Computed values

dielectric-dependent PBE0 predicts that a-Zn0.9Zr0.1O1.1 in contact with 4H-SiC (remark: a learned potential made the glass) has a calculated band gap of the dielectric of 3.317 eV.

dielectric-dependent PBE0 gives a-Sm0.9Zr0.1O1.55 in contact with 4H-SiC (remark: a learned potential made the glass; 4f levels left out) a calculated band gap of the dielectric of 5.273 eV.

dielectric-dependent PBE0 predicts that a-Ti0.8Mg0.2O1.8 in contact with gallium nitride (remark: a learned potential made the glass) has a calculated band gap of the dielectric of 4.950 eV.

dielectric-dependent PBE0 gives a-Zn0.6Al0.4O1.2 in contact with gallium nitride (remark: a learned potential made the glass) a calculated band gap of the dielectric of 4.736 eV.

dielectric-dependent PBE0 predicts that a-Zn0.7Y0.3O0.7N0.3 in contact with 4H-SiC (remark: a learned potential made the glass) has a calculated band gap of the dielectric of 2.683 eV.